Simulation summary

Calculations on orthorhombic Ca2Ge with HSE06 + spin-orbit coupling yield an intrinsic a-axis thermopower at 600 K of 463 μV/K, an intrinsic a-axis thermopower at 900 K of 279 μV/K, a Seebeck tensor component Sbb at 600 K without doping of -659 μV/K, a Seebeck tensor component Sbb at 900 K without doping of -480 μV/K, an undoped thermopower at 600 K with ∇T along c of -364 μV/K and an undoped thermopower at 900 K with ∇T along c of -332 μV/K.
With r2SCAN+rVV10, we obtain for La4CSeS2 (#10) a density of electronic states at εF of 0.33 per eV per atom.
With r2SCAN+rVV10, we obtain for MnTi4S8 (P-3m1) a manganese electric field gradient (Vzz) of -2.63 ×10²¹ V/m², an EFG asymmetry (Mn) of 0.00, a size of the Mn NMR quadrupolar coupling CQ of 21.0 MHz and a position of the highest-frequency peak in the manganese NQR spectrum of 6.29 MHz.
Calculations on Zr2Se3S3 (#6) (at 300 K) with r2SCAN+rVV10 yield a third- to second-order force ratio F3/F2 in percent at classical thermal displacements of 17, a Γ_4ph as a percentage of Γ_total for heat-carrying phonons of 7 and a percentage of κ_lat carried by phonon coherences of 1.
Calculations on N on O's site in Cu2HgO4 (I41/a) with r2SCAN with HSE06 band edges yield a no. of unpaired electrons for defect charge +1 of 0.00, a no. of unpaired electrons for defect charge 0 of 1 and a no. of unpaired electrons for defect charge -1 of 0.00.
With r2SCAN, we obtain for AgAsTeO6 (#163) a square root of the c-axis mean-square displacement (MSD) of O at 298 K of 0.104 Å and an rms displacement of O perpendicular to c at 298 K of 0.087 Å.
With AMSET without the carriers' screening of phonons (r2SCAN's bands fitted to HSE06's, with spin-orbit coupling), we obtain for Cd2SbBr (#122) an n-type Seebeck coefficient S (10¹⁹ cm⁻³, 900 K, AMSET) of -188 μV/K, an intrinsic electron–polar-phonon scattering rate at 900 K of 184.3 per ps, a ratio of POP to total scattering rate for electrons in the pristine crystal at T = 900 K of 96 % and a σ (AMSET, ne = 10¹⁹ cm⁻³, T = 900 K) of 87 S/cm.
Calculations on InI2 (#52) with r2SCAN and r2SCAN+rVV10 yield an optical permittivity ε_opt of 4.98, an ionic contribution to the dielectric constant of 9.17, a refraction index of 2.23, an optical birefringence of 0.093, a reflectivity below the band gap of 0.145 and an electronic polarisability of 17.2 Å³ per formula unit.
Calculations on Ba2LaFeO5 (#14) with r2SCAN+U yield a me* of 12.00 mₑ.
With HSE06, we obtain for LiBiSi2O6 (#146) a computed lowest direct bandgap of 5.016 eV and a mh* (harmonic average over directions) of 1.087 mₑ.
With r2SCAN+rVV10, we obtain for SrPa2Cl11 (#140) a strontium electric field gradient (Vzz) of 2.53 ×10²¹ V/m², an EFG asymmetry (Sr) of 0.00, a size of the Sr NMR quadrupolar coupling CQ of 18.6 MHz and a position of the highest-frequency peak in the strontium NQR spectrum of 3.11 MHz.
Calculations on CuAuSn2Se4 (#42) with r2SCAN+rVV10 yield a reflectance trough wavelength of 430 nm and a reflectance at the dip minimum of 34 %.
With LDA, we obtain for Mg6Pd2AlGa (Pmm2) (-1% uniaxial strain along [010]) a computed Eg of 0.0 eV.
Calculations on Ti2Sn2PtS10 (#164) with TM (remark: doubtful: it includes the strain energy of another functional's geometry) yield a formation energy of -0.9 eV/atom.
With r2SCAN+U, we obtain for Cs3Ag2CuF9 (C2/m) a net magnetic moment μ of 0.0 μ_B/atom.
With r2SCAN and r2SCAN+rVV10, we obtain for Rb2S3 (#36) a maximum polar LO phonon wavenumber of 466 1/cm.